Crystal  Space group  Method  Volume of the conventional unit cell (4 atoms) [Å³]  Volume per atom [Å³]
L12 Pd3Sn  Pm-3m  PET-OMAD-S (machine-learned potential)  62.67  15.67